Calculated properties

Task: estimate the PBEsol+DMFT result for Rh3NiGa2 (Cmmm, no. 65).
Answer: electronic heat capacity coefficient γ 28.962 mJ/(mol K²)

Q: What does PBEsol+DMFT give for AgTiTe2 (Cm, no. 8)?
A: The electronic heat capacity coefficient γ is 13.380 mJ/(mol K²).

Task: estimate the PBEsol+DMFT result for CoReS4 (Cmmm).
Answer: electronic heat capacity coefficient γ 14.712 mJ/(mol K²)

Q: What does PBEsol+DMFT give for TiZrTaSe6 (P3m1, no. 156) ((0001) in-plane biaxial strain of -1.5%)?
A: The electronic heat capacity coefficient γ is 7.542 mJ/(mol K²).

Q: What does PBEsol+DMFT give for the (100) face of WCo2Ni (I-4m2, no. 119) (t_film = 7.1 Å)?
A: The electronic heat capacity coefficient γ is 34.380 mJ/(mol K²).

Task: estimate the PBEsol+DMFT result for NbAg2 (P6/mmm) (+3.38% shear strain between [0001] and [1-100]).
Answer: electronic heat capacity coefficient γ 2.400 mJ/(mol K²)

Q: What does PBEsol+DMFT give for IrCo4 (I4/m)?
A: The electronic heat capacity coefficient γ is 42.415 mJ/(mol K²).

Task: estimate the PBEsol+DMFT result for RuLiO3 (Pmmm).
Answer: electronic heat capacity coefficient γ 20.535 mJ/(mol K²)

Task: estimate the PBEsol+DMFT result for Ni7Al (I4/mmm, no. 139) ((100) in-plane biaxial strain of -1.5%).
Answer: electronic heat capacity coefficient γ 76.848 mJ/(mol K²)

Task: estimate the PBEsol+DMFT result for Ti4C2GeZn (P-6m2, no. 187) (in the Ti4C2GeSn lattice).
Answer: electronic heat capacity coefficient γ 8.920 mJ/(mol K²)

Task: estimate the PBEsol+DMFT result for HfMn2As2 (I4/mmm, no. 139).
Answer: electronic heat capacity coefficient γ 13.600 mJ/(mol K²)

Task: estimate the PBEsol+DMFT result for Pt3Ni4 (Immm).
Answer: electronic heat capacity coefficient γ 62.279 mJ/(mol K²)

Task: estimate the PBEsol+DMFT result for YMn2Zn (R3m, no. 160).
Answer: electronic heat capacity coefficient γ 13.024 mJ/(mol K²)

Task: estimate the PBEsol+DMFT result for Ni4AuSn3 (P4/mmm, no. 123).
Answer: electronic heat capacity coefficient γ 9.992 mJ/(mol K²)

Q: What does PBEsol+DMFT give for Ti6Ga2C (Fm-3m) (remark: doubtful: the k-mesh, or the interpolation on it, may be too coarse)?
A: The electronic heat capacity coefficient γ is 68.418 mJ/(mol K²).

Q: What does PBEsol+DMFT give for TiMo2VSi4 (Pmm2, no. 25)?
A: The electronic heat capacity coefficient γ is 14.240 mJ/(mol K²).

Q: What does PBEsol+DMFT give for PtPd2Cd (P4/mmm, no. 123) (in the PtPd2In lattice)?
A: The electronic heat capacity coefficient γ is 7.068 mJ/(mol K²).

Task: estimate the PBEsol+DMFT result for TiAl3N4 (I4/mmm, no. 139).
Answer: electronic heat capacity coefficient γ 9.888 mJ/(mol K²)

Q: What does PBEsol+DMFT give for CoNiCu (P3m1, no. 156)?
A: The electronic heat capacity coefficient γ is 48.81 mJ/(mol K²).

Q: What does PBEsol+DMFT give for Ta2MoN3 (R32, no. 155) (uniaxial strain ∥ [0001]: -1%)?
A: The electronic heat capacity coefficient γ is 6.210 mJ/(mol K²).

Task: estimate the PBEsol+DMFT result for SrCaRu2O6 (P4/mmm, no. 123).
Answer: electronic heat capacity coefficient γ 69.27 mJ/(mol K²)

Q: What does PBEsol+DMFT give for HfCr2AlC2 (P63/mmc, no. 194)?
A: The electronic heat capacity coefficient γ is 35.142 mJ/(mol K²).

Q: What does PBEsol+DMFT give for V3Zn6Al2Ga (C2/m)?
A: The electronic heat capacity coefficient γ is 13.87 mJ/(mol K²).

Task: estimate the PBEsol+DMFT result for B20 manganese monosilicide (MnSi) ((110) in-plane biaxial strain of +0.5%).
Answer: electronic heat capacity coefficient γ 11.188 mJ/(mol K²)
Experimentally, unstrained MnSi (P213) has a Sommerfeld coefficient of 36.4 mJ/(mol K²) (heat capacity).

Task: estimate the PBEsol+DMFT result for Rh3Ir5 (I-4m2, no. 119).
Answer: electronic heat capacity coefficient γ 20.136 mJ/(mol K²)

Q: What does PBEsol+DMFT give for La2Pd2PAsO2 (P4mm, no. 99)?
A: The electronic heat capacity coefficient γ is 5.800 mJ/(mol K²).

Task: estimate the PBEsol+DMFT result for Nb4P5 (I4/m) (-1% biaxial strain in the (001) plane).
Answer: electronic heat capacity coefficient γ 13.644 mJ/(mol K²)

Q: What does PBEsol+DMFT give for the (11-20) surface of MgTi2C (R3m) (4.6 Å film)?
A: The electronic heat capacity coefficient γ is 11.844 mJ/(mol K²).

Task: estimate the PBEsol+DMFT result for a (001) film of LaPd4Sn6 (about 10 Å thick (on the ordered crystal's own axes), with Ge for the outermost Sn).
Answer: electronic heat capacity coefficient γ 11.78 mJ/(mol K²)

Task: estimate the PBEsol+DMFT result for La2Ru2Al2C (C2/m).
Answer: electronic heat capacity coefficient γ 9.331 mJ/(mol K²)

Q: What does PBEsol+DMFT give for WMo3 (Cmmm, no. 65)?
A: The electronic heat capacity coefficient γ is 5.540 mJ/(mol K²).

Q: What does PBEsol+DMFT give for Zr2IrCo3 (R-3m, no. 166)?
A: The electronic heat capacity coefficient γ is 24.414 mJ/(mol K²).